DFT results

We ran r2SCAN meta-GGA on NbIr<sub>3</sub>Ga<sub>2</sub> [P4/mmm] and found that its mean imaginary part of the interband dielectric function from 800 to 2500 nm is 12.

We ran r²SCAN+rVV10 on RbAuBr<sub>2</sub>Cl [I4/mmm] and found that its magnitude of the Br quadrupole coupling constant is 408 MHz, its maximum bromine nuclear quadrupole resonance (NQR) frequency is 204 MHz, its Cl-site V<sub>zz</sub> is 19.6 ×10²¹ V/m², its η<sub>Q</sub>(Cl) is 0.00, its magnitude of the Cl quadrupole coupling constant is 38.8 MHz and its maximum chlorine nuclear quadrupole resonance (NQR) frequency is 19.4 MHz.

When a vacancy–Ca defect pair (VY–CaY) in cubic Y<sub>2</sub>O<sub>3</sub> [Ia-3] is calculated with HSE06 hybrid DFT (remark: the host may rearrange around Ca_Y–v_Y(+1); the host may rearrange around Ca_Y–v_Y(0)), the E(+1/0) - E<sub>VBM</sub> is 0.83 eV and the E<sub>CBM</sub> - E(+1/0) is 4.83 eV.

We ran r2SCAN meta-GGA on La<sub>2</sub>Co<sub>14</sub>B [P4<sub>2</sub>/mnm] and found that its enthalpy of formation is -0.05 eV per atom.

We ran r2SCAN meta-GGA on NiUS<sub>3</sub> [Pnma] and found that its single-crystal elastic constant C44 is 45.2 GPa, its single-crystal elastic constant C55 is 51.6 GPa and its single-crystal elastic constant C66 is 44.7 GPa.

When Y<sub>5</sub>Pu<sub>3</sub>Se<sub>8</sub> [R-3m] is calculated with r2SCAN meta-GGA (remark: the magnetic order is undecided), the largest atom-resolved magnetic moment is 5.21 μB, the μ<sub>0M</sub> is 0.52 T, the abs((N_↑ − N_↓)/(N_↑ + N_↓)) at E<sub>F</sub> is 42 % and the magnetic energy difference ΔE = E<sub>other</sub> − E<sub>FM</sub> (lowest-energy other order) is 0.0 meV per magnetic atom.

When YCdCr<sub>2</sub>O<sub>8</sub> [I-4m2] is calculated with r²SCAN+U, the ⟨q<sub>Bader</sub>⟩(Y) is 2.31 e, the ⟨q<sub>Bader</sub>⟩(Cd) is 1.46 e, the ⟨q<sub>Bader</sub>⟩(Cr) is 2.16 e and the ⟨q<sub>Bader</sub>⟩(O) is -1.01 e.

When a (111) slab of Cs<sub>2</sub>KMoF<sub>6</sub> [Fm-3m] (half a layer of K termination above Cs) is calculated with r²SCAN+U, the E<sub>surf</sub> is 0.38 J/m².